Computed values

According to r²SCAN, O8ScSi2Ta [I-4m2] (at a temperature of 300 K) has a median free path (heat carriers) of 54 nm, a median speed (heat carriers) of 4.0 km/s and a median lifetime (heat carriers) of 12 ps.
According to r2SCAN+U, Ni2V2O7 [P21/c] (at 300 K) has a lattice thermal conductivity of 8.4 W/(m K), an isotopically pure lattice thermal conductivity of 8.4 W/(m K), a lattice thermal conductivity in 100 nm grains of 4.8 W/(m K), a lattice thermal diffusivity of 3.2 mm²/s, an isochoric heat capacity of 2.66 MJ/(m³ K) and a heat capacity weighted anharmonic linewidth percent of frequency of 1.5.
At the r²SCAN level, melilite-type Be2GeO7Sm2 shows an electrons per atom (filled shells, O 2p) of 5.0 and a band centre from the valence band top (filled shells, O 2p) of -2.03 eV.
According to HSE, IrMoNiW [Fmmm] has a volume of 13.8 Å³ per atom.
According to r²SCAN, the (113) surface of La2PtCuSn4 [Amm2] (ending in half a plane of Cu over Pt and, on the other side, ending in half a plane of Cu over Sn) has a mean surface energy of 0.81 J/m² and a mean tensile surface stress averaged over directions of 0.9 N/m.
At the PET-OMAD-S (machine-learned potential) level, tungsten(VI) sulfide [P-421m] shows a volume of 25.0 Å³ per atom.
According to r²SCAN, the random-alloy phase of Co2FeAl0.75Si0.25 [Fm-3m] has a mean sizes of spin moments in atomic spheres (Co) of 1.36 μB, a mean sizes of spin moments in atomic spheres (Fe) of 2.98 μB and a mean sizes of spin moments in atomic spheres (Al) of 0.08 μB.
According to r2SCAN+rVV10, K3Se6UV2 [C2/m] has an energy above hull of 0.0 meV/atom, a cohesive energy of 4.30 eV/atom, a density of 5.09 g/cm³ and a formation energy with spin-orbit coupling of -1.398 eV/atom.
According to r2SCAN+U, Fe2La2O7Sr [I4mm] has a shear modulus of 83.0 GPa, a Young's modulus of 212 GPa, a Poisson ratio of 0.28, a density of 6.29 g/cm³, a hydrostatic bulk modulus of 161 GPa and a universal anisotropy index of 0.02.
According to r²SCAN, CaMnSe2 [R-3m] has a rms displacement at 298 K (Ca, c) of 0.104 Å, a rms displacement at 298 K (Ca, perpendicular to c) of 0.096 Å, a rms displacement at 298 K (Mn, c) of 0.119 Å, a rms displacement at 298 K (Mn, perpendicular to c) of 0.121 Å, a rms displacement at 298 K (Se, c) of 0.091 Å and a rms displacement at 298 K (Se, perpendicular to c) of 0.093 Å.
According to HSE, BrO4Sb2Tl [P4/mmm] has a density of 7.580 g/cm³, a mean distance to the nearest neighbour of 2.334 Å, a lattice constant a of 3.768 Å, a lattice constant c of 9.133 Å and a mean distance from the Tl site to its 8 nearest neighbours of 2.357 Å.
According to r2SCAN+rVV10, the ε-GaSe(0001)/HfSe2(0001) interface has a work of separation of 0.291 J/m², a shortest distance across of 3.81 Å and an interface dipole of -0.0313 eV.
At the r2SCAN+rVV10 level, the LaCu2(10-11)/NaInS2(10-14) interface shows a shortest distance across of 2.29 Å and an interface dipole of -0.62 eV.
At the r2SCAN+rVV10 level, C2/m Ni3Sn4(001) on P-4m2 AlGaAs2(001) [zincblende (100)] shows a shortest distance across of 2.32 Å and an interface dipole of -0.15 eV.
According to r²SCAN, AgGa5Y6 [Cmmm] has a mean Bader basin volume (Y) of 17.2 Å³, a mean Bader basin volume (Ag) of 27.5 Å³ and a mean Bader basin volume (Ga) of 28.9 Å³.
At the r2SCAN+U level, K4O12PuU3 [C2/m] shows an energy above hull of 26 meV/atom and a density of 6.77 g/cm³.
According to HSE, AgAuBaCa [Amm2] (remark: doubtful: it includes the strain energy of another functional's geometry) has a formation energy of -0.46 eV per atom.
At the HSE level, Br4Cl2Cs2Ti [C2/m] shows a calculated least direct gap of 2.78 eV and a calculated band gap with spin-orbit coupling of 2.72 eV.
According to r2SCAN+U, Mn5CrO8 [C2/m] has an electrons per atom (filled shells, Mn 3d) of 5.0, a band centre from the valence band top (filled shells, Mn 3d) of -3.29 eV, an electrons per atom (filled shells, Cr 3d) of 4.1, a band centre from the valence band top (filled shells, Cr 3d) of -2.39 eV, an electrons per atom (filled shells, O 2p) of 5.1 and a band centre from the valence band top (filled shells, O 2p) of -3.94 eV.
According to r²SCAN, Cu7Zn5 [P-1] has a shear modulus of 47 GPa and a Young's modulus of 127 GPa.
At the GGA-PBEsol level, MgZnZr4 [P4/mmm] shows a density of states within about 0.4 eV of the Fermi level of 0.972 states/eV per atom.
At the r2SCAN+rVV10 level, β-Ge2Hg3K2S8 shows an isochoric specific heat at 298 K of 0.317 J/(g K).
At the HSE level, F on O's site in BaSrO2 [R-3m] shows a transition level above valence band (+1/0) of 4.00 eV and a transition level below conduction band (+1/0) of 0.00 eV.
According to r2SCAN+rVV10, Pb2Se3Sn [Immm] has an energy above hull of 19 meV/atom, a cohesive energy of 3.55 eV/atom, a density of 7.54 g/cm³ and a formation energy with spin-orbit coupling of -0.520 eV/atom.
According to r²SCAN, an interstitial H atom in Ni24OsRu3Zn4 [Amm2] has a binding energy of one added H atom of 0.01 eV, a volume that one added H atom takes up of 1.5 Å³, a change of the cell's net moment with one H atom added of -1.48 μB and a net moment lost on adding one H atom of 1.48 μB.
At the r2SCAN+rVV10 level, P-3m1 MgBr2(0001) on P-3m1 La2O3(0001), fit 2 shows a work of separation of 0.236 J/m², a shortest distance across of 3.24 Å and an interface dipole of -0.301 eV.
According to r²SCAN, Ba2N3Ru [Cmce] has a magnetic moment of 0.12 μB per atom.
At the TASK level, Ag2AlBiO4 [P2/m] shows a calculated band gap of 2.02 eV.
According to r²SCAN, Tm2MoO6 [C2/c] has a bulk over shear modulus of 2.29, a longitudinal sound speed of 5.23 km/s, a transverse sound speed of 2.75 km/s, a mean sound speed of 3.08 km/s, a Debye temperature of 398 K and a minimum lattice thermal conductivity of 1.1 W/(m K).
According to G0W0+BSE, ScNbO4 [Cmmm] has a binding energy of the lowest direct exciton of 0.583 eV and a refractive index at 589 nm with excitons of 2.381.
According to r²SCAN, Li4P4O8N4H4·4H2O [P-1] has an electron mass (at 12° from a) of 0.57 m_e, an electron mass (at 20° from the normal to the ab plane) of 0.61 m_e and an electron mass (at 20° from [01−1]) of 0.63 m_e.
According to r²SCAN, Ac2HgO8Pu [P2/m] has a hole mass (at 10° from the normal to the ab plane) of 2.5 m_e, a hole mass (at 10° from a) of 5.5 m_e and a hole mass (along b) of 16 m_e.